Cs3Ti2ON3 (space group Pnma) was studied in DFT (r2SCAN), where its unit cell volume equals 835.9 Å³ and its number of formula units Z equals 4.
AsHTe₃ (space group R3̄) was studied in PBE+D3(BJ), where its unit-cell volume (hexagonal axes, Z = 6) equals 678.5 Å³.
beryllium telluride (BeTe) (space group P4₂/mnm) was studied in GFN1-xTB (tight binding), where its cell volume equals 180.6 Å³ and its number of atoms in the cell equals 8.
Within DFT-PBEsol, Al₂NOScSi (space group R3̄m) is found to have a volume of the unit cell (hexagonal axes) of 481.6 Å³ and a number of atoms in the cell of 36.
Within SevenNet-0 (machine-learned potential), Pd₇Ta (space group I4/mmm) is found to have a conventional cell volume of 248.8 Å³ and a number of atoms in the cell of 16.
BiPb₂Sr (space group P4/mmm) was studied in hybrid DFT (HSE06), where its volume of the conventional unit cell (4 atoms) equals 127.2 Å³.
B₂CrMn (space group Amm2) was studied in DFT (r2SCAN), where its cell volume equals 66.96 Å³ and its number of formula units Z equals 2.
Cu2BeO3 (space group I-4m2) was studied in r2SCAN+U, where its conventional cell volume equals 112.4 Å³, its number of atoms in the cell equals 12 and its volume per atom equals 9.370 Å³.
Within DFT-PBEsol, Ta8Ni (space group I4/mmm) is found to have a cell volume of 304.0 Å³ and a number of atoms in the cell of 18.
Within DFT (r2SCAN), AgAlHfPd (space group F4̄3m) is found to have a volume of the unit cell of 270.4 Å³, a number of atoms in the cell of 16 and a volume per atom of 16.90 Å³.
Within DFT (r2SCAN), Mn4Fe3Ni (space group Fmm2) is found to have a cell volume V of 325.3 Å³ and a number of formula units Z of 4.
Within SevenNet-l3i5 (machine-learned potential), Co₂MoSi₂V (space group P4̄m2) is found to have a conventional cell volume of 82.92 Å³ and a number of formula units Z of 1.
CaMg₅O₁₂W₂ (space group P1̄) was studied in DFT-PBEsol, where its unit-cell volume equals 217.1 Å³ and its number of atoms in the cell equals 20.
sodium metaborate (NaBO₂) (space group Pna2₁) was studied in DFT (r2SCAN), where its unit cell volume (16 atoms) equals 136.0 Å³.
GeNiSnTi₅ (space group Amm2) was studied in DFT-PBE, where its unit cell volume (Z = 2) equals 264.4 Å³.
Within PET-OMAD-S (machine-learned potential), NbW2Mo4 (space group I4mm) is found to have a unit cell volume of 220.1 Å³ and a number of formula units Z of 2.
Within r2SCAN+rVV10, Nd₈P₄S₃ (space group C2/m) is found to have a conventional cell volume (30 atoms) of 781.5 Å³.
KCuO2 (space group Cmcm) was studied in r2SCAN+rVV10, where its cell volume (Z = 4) equals 268.2 Å³.
Within hybrid DFT (HSE06), ordered IrRhZnAl₀.₇₅In₀.₂₅ (space group P4̄2m) is found to have a unit cell volume of 220.0 Å³ and a number of atoms in the cell of 16.
Within DFT-PBEsol, ordered Hg₀.₂Zn₀.₈Se₀.₆Te₀.₄ (space group R3m) is found to have a unit cell volume (hexagonal axes) of 770.3 Å³, a number of atoms in the cell of 30 and a volume per atom of 25.68 Å³.
Within DFT-PBEsol, AlO₃Sb (space group R3m) is found to have a cell volume V (hexagonal axes, 15 atoms) of 168.3 Å³.
IrPtSi₂ (space group Pmc2₁) was studied in DFT (r2SCAN), where its volume of the unit cell equals 117.0 Å³ and its number of atoms in the cell equals 8.
Within CHGNet 0.3.0 (machine-learned potential), Al₂MgO₆Sn (space group R32) is found to have a conventional cell volume (hexagonal axes, Z = 3) of 296.4 Å³.
Within DFT (r2SCAN), Al₂GeZr (space group I4/mmm) is found to have a unit cell volume of 138.3 Å³ and a number of atoms in the cell of 8.